DFT results

With r2SCAN + SOC, we obtain for LaZnPO (space group P4/nmm) (remark: The undoped crystal's own electrons and holes change the coefficient by 10 μV/K or more up to 10¹⁸ per cm³ at 900 K, and the second set's often at heavier doping and lower temperature too. Those values hang on the gap, and on giving electrons and holes the same relaxation time. r2SCAN usually makes a gap too narrow. HSE06 gives these bands a gap of 1.40 eV) a Seebeck coefficient S_a of the undoped material at 600 K of -291 uV/K, a Seebeck coefficient S_a of the undoped material at 900 K of -196 uV/K, an undoped thermopower at 600 K with ∇T along c of -381 uV/K and an undoped thermopower at 900 K with ∇T along c of -263 uV/K.
Calculations on B2CS (space group I-42d) with r2SCAN + SOC yield a Seebeck coefficient S of the undoped material at 900 K of -25 uV/K.
Calculations on silver tetrachloroaurate (space group C2/c) with HSE06 + SOC yield an intrinsic Seebeck coefficient along the second most conductive axis at 900 K of -448 uV/K.
Calculations on palladium silicide (space group P-62m) with r2SCAN + SOC (remark: The undoped crystal's own electrons and holes change the coefficient by 10 μV/K or more up to 10²¹ per cm³ at 300 K, up to 10²¹ at 600 K and up to 10²¹ at 900 K, and the second set's often at heavier doping and lower temperature too. Those values hang on the overlap, and on giving electrons and holes the same relaxation time. HSE06 gives these bands no gap) yield a Seebeck coefficient S of the undoped material at room temperature of 5 uV/K, a Seebeck coefficient S of the undoped material at 600 K of 11 uV/K and a Seebeck coefficient S of the undoped material at 900 K of 16 uV/K.
Calculations on Sr2SnTe2S2 (space group P21/m) with r2SCAN + SOC (remark: The undoped crystal's own electrons and holes change the coefficient by 10 μV/K or more up to 10¹⁸ per cm³ at 600 K and up to 10¹⁹ at 900 K, and the second set's often at heavier doping and lower temperature too. Those values, of which some even have their sign reversed, hang on the gap, and on giving electrons and holes the same relaxation time. r2SCAN usually makes a gap too narrow. HSE06 gives these bands a gap of 0.87 eV) yield a Seebeck coefficient α without doping (third most conductive axis, T = 300 K) of 264 uV/K, a Seebeck coefficient α without doping (third most conductive axis, T = 600 K) of 154 uV/K and a Seebeck coefficient α without doping (third most conductive axis, T = 900 K) of 109 uV/K.
With r2SCAN + SOC, we obtain for chalcopyrite ZnSiSb2 (remark: The undoped crystal's own electrons and holes change the coefficient by 10 μV/K or more up to 10¹⁹ per cm³ at 900 K, and the second set's often at heavier doping and lower temperature too. Those values hang on the gap, and on giving electrons and holes the same relaxation time. r2SCAN usually makes a gap too narrow. HSE06 gives these bands a gap of 1.02 eV) a Seebeck coefficient S_a of the undoped material at 600 K of -87 uV/K, a Seebeck coefficient S_a of the undoped material at 900 K of -77 uV/K, an undoped thermopower at 600 K with ∇T along c of -112 uV/K and an undoped thermopower at 900 K with ∇T along c of -94 uV/K.
With r2SCAN + SOC, we obtain for Cu3VTe3Se (space group R3m) (remark: The undoped crystal's own electrons and holes change the coefficient by 10 μV/K or more up to 10¹⁸ per cm³ at 600 K and up to 10¹⁹ at 900 K, and the second set's often at heavier doping and lower temperature too. Those values hang on the gap, and on giving electrons and holes the same relaxation time. r2SCAN usually makes a gap too narrow. HSE06 gives these bands a gap of 1.03 eV) a Seebeck coefficient S_a of the undoped material at 600 K of 368 uV/K, a Seebeck coefficient S_a of the undoped material at 900 K of 265 uV/K, an undoped thermopower at 600 K with ∇T along c of 330 uV/K and an undoped thermopower at 900 K with ∇T along c of 283 uV/K.
With r2SCAN + SOC, we obtain for Ca2ZnSbN (space group P4/mmm) (remark: The undoped crystal's own electrons and holes change the coefficient by 10 μV/K or more up to 10²¹ per cm³ at 300 K, up to 10²¹ at 600 K and up to 10²¹ at 900 K, and the second set's often at heavier doping and lower temperature too. Those values hang on the overlap, and on giving electrons and holes the same relaxation time. r2SCAN can close a real gap. HSE06 gives these bands no gap) a Seebeck coefficient S_a of the undoped material at room temperature of -2 uV/K, a Seebeck coefficient S_a of the undoped material at 600 K of -7 uV/K, a Seebeck coefficient S_a of the undoped material at 900 K of -18 uV/K, an undoped thermopower at room temperature with ∇T along c of 25 uV/K, an undoped thermopower at 600 K with ∇T along c of 42 uV/K and an undoped thermopower at 900 K with ∇T along c of 47 uV/K.
Calculations on YAgSe2 (space group P212121) with r2SCAN + SOC yield a Seebeck coefficient S of the undoped material at 900 K of 97 uV/K.
With HSE06 + SOC, we obtain for cuprite (cuprous oxide) a Seebeck coefficient S of the undoped material at 900 K of -514 uV/K.
With HSE06 + SOC, we obtain for CoAuS2 (space group R-3m) a Seebeck coefficient S_a of the undoped material at 900 K of -106 uV/K, an undoped thermopower at 600 K with ∇T along c of -224 uV/K and an undoped thermopower at 900 K with ∇T along c of -183 uV/K.
With HSE06 + SOC, we obtain for BaPdAs2 (space group Cmcm) a Seebeck coefficient S of the undoped material at room temperature of 0 uV/K, a Seebeck coefficient S of the undoped material at 600 K of 2 uV/K and a Seebeck coefficient S of the undoped material at 900 K of -1 uV/K.